DFT results

According to r2SCAN+SOC, Mg4AuCu2Ga [R-3m] has a cell volume (hexagonal axes, Z = 3) of 394.7 Å³. According to r2SCAN meta-GGA, tetragonal Ru₅MoSi₄ [P4/mmm] has a unit cell volume of 127.7 Å³, a number of atoms in the cell of 10 and a volume per atom of 12.77 Å³. According to GGA-PBEsol, orthorhombic ZrHf₅Si₃ [Amm2] has a volume of the unit cell of 335.0 Å³ and a number of atoms in the cell of 18. At the r2SCAN meta-GGA level, monoclinic ZrHf₂N₄ [C2/m] shows a volume of the conventional unit cell (14 atoms) of 186.3 Å³. At the MACE-MPA-0 (machine-learned potential) level, cubic GaSc₃N₄ [Pm3̄m] shows a unit cell volume (8 atoms) of 89.25 Å³. According to MACE-MPA-0 (machine-learned potential), tetragonal NbSr₂O₄ [I4/mmm] has a conventional cell volume of 210.0 Å³ and a number of formula units Z of 2. At the HSE06 hybrid DFT level, tetragonal MnSr₂O₃F [P4/nmm] shows a unit cell volume (Z = 2) of 192.2 Å³. According to SevenNet-l3i5 (machine-learned potential), NiPtAg6Cu8 [Pm] has a conventional cell volume (Z = 1) of 231.6 Å³ and a volume per atom of 14.47 Å³.